Simulation summary

r2SCAN with HSE06 band edges predicts that the F_As defect in gallium arsenide (under the most favorable growth conditions for the defect) has a formation energy in the -4 charge state with the Fermi level at the valence band maximum of 8.29 eV.